Crystal & Symmetry & Case & Theory & Remark & Surface energy σ [J m⁻²] \\
\hline
orthorhombic OsSi2 & Cmce & (211) surface & r2SCAN & - & 2.10 \\
orthorhombic PtLaMg2 & Cmcm & (010) surface, 15.5 Å thick & PBEsol & - & 0.94 \\
tetragonal BiMgCs & P4/nmm & (100) surface, 7.5 Å thick & PBEsol & - & 0.38 \\
cubic RhCrTi2 & Fm-3m & (111) surface & r2SCAN & - & 2.10 \\
Ti2FeCo3GaGe & R3m & (11-20) surface & r2SCAN & - & 2.16 \\
SrRuFeO6 & P312 & (11-20) surface, 5.0 Å film & PET-OMat-S (machine-learned potential) & - & 0.37 \\
tetragonal Al4Zn4Mg5 & I4/m & (101) surface, 7.6 Å thick & PET-OMAD-S (machine-learned potential) & - & 0.87 \\
AlCrO3 & R32 & (11-23) surface & r2SCAN & - & 2.11 \\
pyrite-type IrO2 & - & (111) surface & r2SCAN & - & 1.83 \\
Mn3Pd & P-4m2 & (111) surface & r2SCAN & - & 1.58 \\
hexagonal FeNbB & P-62m & (20-21) surface & r2SCAN & - & 3.16 \\
Ruddlesden–Popper Sn2Ba3O7 & - & (001) surface & r2SCAN+rVV10 & - & 0.69 \\
orthorhombic WRuO5 & Pmma & (100) surface, 7.7 Å thick & rev-vdW-DF2 & doubtful: it includes the strain energy of another functional's geometry & 0.97 \\
K2MnHgCl6 & P-1 & (110) surface, 7.2 Å film & HSE06 & not the ground state & 0.03 \\
Hg3CdSe4 & Pmn21 & (120) surface & r2SCAN+rVV10 & - & 0.30 \\
Ag2AuTaTe4 & P-42m & (100) surface & r2SCAN+rVV10 & may be polar & 0.50 \\
monoclinic Cu3Ge15O26 & Cm & (100) surface & r2SCAN & - & 0.31 \\
MgMo2O5 & Cmcm & (100) surface, ending in half a plane of MgMo2O5 over MgMo2O5 & r2SCAN+U & - & 0.90 \\
trigonal Pt2PbO6 & P-31m & (0001) surface & r2SCAN & - & 0.59 \\
orthorhombic PdNbSi & Pnma & (112) surface & r2SCAN & - & 2.07 \\
Fe2Pd & Fd-3m & (211) surface & r2SCAN & - & 2.07 \\
Ta2W & P-3m1 & (10-11) surface, 9.2 Å film & TM & doubtful: it includes the strain energy of another functional's geometry & 3.83 \\
monoclinic BiYO4 & P2/c & (010) surface & r2SCAN & - & 1.03 \\
tetragonal AlTi2 & I4/mcm & (332) surface & r2SCAN & - & 1.74 \\
orthorhombic ordered Sr5.75Ca0.25HfO8 & Cmmm & (001) surface & r2SCAN & - & 0.66 \\
TaNbCN & P3m1 & (11-20) surface, 6.0 Å film & MACE-MPA-0 (machine-learned potential) & - & 2.35 \\
pyrite-type SiN2 & - & (001) surface, 8.9 Å thick & PET-OMat-S (machine-learned potential) & - & 2.06 \\
rhombohedral Al2Fe3 & R-3m & (01-12) surface & r2SCAN & - & 1.84 \\
monoclinic Ir2Y2Ge & C2/c & (11-1) surface & r2SCAN & - & 1.28 \\
LiBeP & P4/nmm & (101) surface, ending in Li over Be & r2SCAN & - & 0.58 \\
rhombohedral CaSb & R3m & (11-20) surface, 9.7 Å thick & r2SCAN+SOC & doubtful: it includes the strain energy of another functional's geometry & 0.75 \\
tetragonal Sc2Sr3O6 & I4/mmm & (001) surface & r2SCAN & - & 0.85 \\